Task: estimate the DFT (r2SCAN) result for Sc4Co3Pt (R-3m).
Answer: wavelength of the reflectance dip 470 nm and reflectivity at the dip wavelength 44 %